Simulation summary

We ran PBEsol on monoclinic Cu2Ga2Se3Te in C2 and found that its lowest optical phonon at the zone centre (negative if imaginary) is 60.12 cm⁻¹. We ran HISS on C15 TaV2 (-2% uniaxial strain along [110]) and found that its lowest optical phonon at the zone centre (negative if imaginary) is 62.97 cm⁻¹. We ran r²SCAN on trigonal Sn7Ge3PbSi in P3m1 (at 3 GPa) and found that its lowest optical phonon at the zone centre (negative if imaginary) is 24.75 cm⁻¹. When monoclinic Ir2Cu2Pt in C2/m is calculated with HSE06, the lowest optical phonon at the zone centre (negative if imaginary) is 44.09 cm⁻¹. When GaNbF6 in Fm-3m is calculated with N12, the lowest optical phonon at the zone centre (negative if imaginary) is 17.96 cm⁻¹. We ran HSE06 on tetragonal AuAgIn4 in P4/mmm and found that its lowest optical phonon at the zone centre (negative if imaginary) is 53.35 cm⁻¹. We ran PBEsol on tetragonal BaLaRuO4 in I4mm and found that its lowest optical phonon at the zone centre (negative if imaginary) is 81.86 cm⁻¹. We ran PBEsol on tetragonal CuGa3As2Te2 in P-4m2 (-0.5% biaxial strain in the (110) plane) and found that its lowest optical phonon at the zone centre (negative if imaginary) is 47.23 cm⁻¹. We ran r²SCAN on triclinic BaLaZnNbO6 in P1 and found that its lowest optical phonon at the zone centre (negative if imaginary) is 87.94 cm⁻¹, its mean electronic relative permittivity is 4.822 and its long-wavelength refractive index (mean over directions) is 2.196. When tetragonal FePdCu2 in P4mm is calculated with PET-OMat-S (machine-learned potential), the lowest optical phonon at the zone centre (negative if imaginary) is 114.3 cm⁻¹. When orthorhombic Mg3MoAs4 in Pmn2_1 is calculated with PET-OMAD-S (machine-learned potential), the lowest optical phonon at the zone centre (negative if imaginary) is 28.51 cm⁻¹. We ran r²SCAN on rhombohedral PdAu2Zn2 in R-3m (at 3 GPa) and found that its lowest optical phonon at the zone centre (negative if imaginary) is 96.95 cm⁻¹.